Simulation summary

| compound | symmetry | theory | result |
|---|---|---|---|
| CaRhIrP2 | No. 154 | HSE06 hybrid DFT | calculated least direct gap 0.68 eV; calculated band gap with spin-orbit coupling 0.55 eV; calculated least direct gap with spin-orbit coupling 0.61 eV |
| Rb2PdSe16 | No. 117 | HSE06 hybrid DFT | calculated least direct gap 1.76 eV; calculated band gap with spin-orbit coupling 1.59 eV |
| Rb2CaSi4O10 | No. 2 | HSE06 hybrid DFT | calculated least direct gap 6.10 eV; calculated band gap with spin-orbit coupling 6.04 eV |
| Hg3BeSe4 | I-42m | GW (G0W0@HSE06) | calculated least direct gap 1.06 eV; quasiparticle weight at valence top 0.76; quasiparticle weight at conduction bottom 0.78; calculated band gap with spin-orbit coupling 0.97 eV; calculated least direct gap with spin-orbit coupling 0.97 eV |